First-principles data

formula; space group; functional; remark; result
ZrRuAuZn; I-4m2, #119; MACE-MPA-0 (machine-learned potential); -; "shear modulus (Hill average) 47.07 GPa; Young's modulus (Hill average) 129.0 GPa; elastic constant C11 194.3 GPa; elastic constant C12 156.7 GPa; elastic constant C13 144.3 GPa; elastic constant C33 218.5 GPa"
AlGa3O4F4; P-6m2; SevenNet-0 (machine-learned potential); -; "shear modulus (Hill average) 62.61 GPa; Young's modulus (Hill average) 164.4 GPa; elastic constant C11 231.4 GPa; elastic constant C12 150.6 GPa; elastic constant C13 40.99 GPa; elastic constant C33 393.0 GPa"
Hf2VCN2; Imm2, #44; SevenNet-l3i5 (machine-learned potential); not the ground state; "shear modulus (Hill average) 115.2 GPa; Young's modulus (Hill average) 297.5 GPa; Poisson's ratio (Hill average) 0.291; longitudinal speed of sound in a polycrystal 5.924 km/s; transverse speed of sound in a polycrystal 3.214 km/s; elastic Debye temperature 478.4 K"
ZnPb2S2Se; C2; vdW-DF2; -; "shear modulus (Hill average) 14.34 GPa; Young's modulus (Hill average) 37.27 GPa; Poisson's ratio (Hill average) 0.300; longitudinal speed of sound in a polycrystal 2.884 km/s; transverse speed of sound in a polycrystal 1.543 km/s"
calcium perrhenate (CaRe2O8); P-3m1, #164; PET-OMat-S+D3(BJ) (machine-learned potential); -; "shear modulus (Hill average) 19.40 GPa; Young's modulus (Hill average) 46.03 GPa; elastic constant C11 78.06 GPa; elastic constant C12 20.58 GPa; elastic constant C13 15.46 GPa; elastic constant C33 18.38 GPa"
pyrite-type lead dioxide; -; DFT-PBEsol; -; "shear modulus (Hill average) 59.31 GPa; Young's modulus (Hill average) 157.3 GPa; elastic constant C11 215.3 GPa; elastic constant C12 118.2 GPa; elastic constant C44 67.78 GPa; Poisson's ratio (Hill average) 0.326"
In3TaS4; I-43m, #217; DFT-PBEsol; -; "shear modulus (Hill average) 6.36 GPa; Young's modulus (Hill average) 17.65 GPa; elastic constant C11 56.04 GPa; elastic constant C12 11.31 GPa; elastic constant C44 1.73 GPa"
Ti5In4Ga; P4/mmm, #123; PET-OMat-S (machine-learned potential); -; "shear modulus (Hill average) 52.24 GPa; Young's modulus (Hill average) 132.5 GPa; elastic constant C11 162.3 GPa; elastic constant C12 53.67 GPa; elastic constant C13 70.93 GPa; elastic constant C33 140.5 GPa"
ζ-Ti4N3; -; GFN1-xTB (tight binding); -; "shear modulus (Hill average) 95.78 GPa; Young's modulus (Hill average) 250.7 GPa; elastic constant C11 351.9 GPa; elastic constant C12 153.3 GPa; elastic constant C13 150.4 GPa; elastic constant C33 352.0 GPa"
ZnHgS2; P21/m, #11; rev-vdW-DF2; -; "shear modulus (Hill average) 8.21 GPa; Young's modulus (Hill average) 21.39 GPa; Poisson's ratio (Hill average) 0.302"
NaBaHfNbO6; F-43m, #216; SevenNet-l3i5+D3(BJ) (machine-learned potential); -; "shear modulus (Hill average) 96.31 GPa; Young's modulus (Hill average) 243.7 GPa; elastic constant C11 352.6 GPa; elastic constant C12 83.08 GPa; elastic constant C44 76.72 GPa; Poisson's ratio (Hill average) 0.265"
AgSr2LaSe4; P2/m, #10; PET-OMat-S (machine-learned potential); -; "shear modulus (Hill average) 19.33 GPa; Young's modulus (Hill average) 50.77 GPa; Poisson's ratio (Hill average) 0.314; longitudinal speed of sound in a polycrystal 3.682 km/s; transverse speed of sound in a polycrystal 1.919 km/s; elastic Debye temperature 207.6 K"